First-principles data

* Co4Ni8Cu (#12): r2SCAN magnetization M 1.0 μB per atom
* La2YIr (#62): r2SCAN formation energy -0.5 eV atom⁻¹
* baddeleyite-type hafnia, Sc_Hf–Ta_Hf complex: PBE0 association energy (positive means attraction) for Sc_Hf^{0} + Ta_Hf^{+1} ⇌ (Sc_Hf–Ta_Hf)^{+1} 0.09 eV, association energy (positive means attraction) for Sc_Hf^{-1} + Ta_Hf^{+1} ⇌ (Sc_Hf–Ta_Hf)^{0} 0.29 eV, association energy (positive means attraction) for Sc_Hf^{-1} + Ta_Hf^{0} ⇌ (Sc_Hf–Ta_Hf)^{-1} 0.05 eV, association energy (positive means attraction) for Sc_Hf^{-1} + Ta_Hf^{-1} ⇌ (Sc_Hf–Ta_Hf)^{-2} -0.17 eV
* USe2Br2(001) surface (#2): r²SCAN+rVV10 surface ionization energy 5.8 eV
* AgAsS (#62): r2SCAN C11 87.3 GPa, C12 34.6 GPa, C13 55.5 GPa, C22 63.3 GPa, C23 41.5 GPa, C33 77.2 GPa
* B1 barium monoxide, geometry optimized with r2SCAN: r²SCAN with independent particles and G0W0's gap clamped-ion dielectric permittivity ε(∞) 3.55; vs experiment: electronic permittivity = 4 (298 K)
* Sn3Ge7Si2 (#8): PBEsol density of states within about 0.4 eV of the Fermi energy 0.134 states/eV per atom
* Ta2O5 (tantala) (#12): r²SCAN+rVV10 shifted to the HSE06 gap n(0) 2.09, clamped-ion dielectric permittivity ε(∞) 4.35, optical constant n at 589 nm 2.15, optical birefringence (λ → ∞) 0.257, optical anisotropy Δn (589 nm) 0.298, V_d 25; vs experiment: Ta2O5 (phase not stated): refractive index = 2.28 (at 400 nm), electronic permittivity = 4.84 (refractive index squared)
* NbS (P-3m1), Sn substituting for Nb, 1 in 18: TM density of states within about 0.4 eV of the Fermi energy 0.585 states/eV per atom
* clinopyroxene CaZnGe2O6, V_Ca defect: r²SCAN with HSE06 band edges (remark: further charges may be stable) (−1/−2) CTL above the VBM 1.52 eV, (−1/−2) CTL below the CBM 2.98 eV
* Zr5Pb3Ge (P63/mcm): r2SCAN unscreened Drude plasma frequency ħω_p 2.74 eV, minimum unscreened plasma energy over polarizations 2.22 eV, lowest bulk plasmon energy 16.11 eV, total solar absorptance of an opaque surface 49 %, visible transmittance T_vis at a film thickness of 10 nm 25 %, bandwidth of hyperbolic dispersion 0.00 eV
* Zr3RuO(001) surface (#63), outermost layer half a layer of O, subsurface Zr: r2SCAN WF 3.3 eV
* Na2IrF6 (P42/mnm): r2SCAN site-resolved magnetic moment (Ir) 0.51 μB
* Co5GaS8 (F-43m): r2SCAN (remark: has imaginary modes; may be too low, without LO-TO splitting) phonon cut-off frequency ν_max 417 cm⁻¹
* Na/AlGaN2 (0001) metal-semiconductor junction: r²SCAN with HSE06 band edges (remark: this method failed its lab check) Schottky barrier to the conduction band 1.19 eV, Schottky barrier to the valence band 2.99 eV
* C6H18Cl3InO3S3 (#2): r²SCAN+rVV10 conduction-band effective mass at 19° from [1−10] 3.6 m0, conduction-band effective mass at 8° from [101] 10 m0, conduction-band effective mass at 12° from [11−1] 13 m0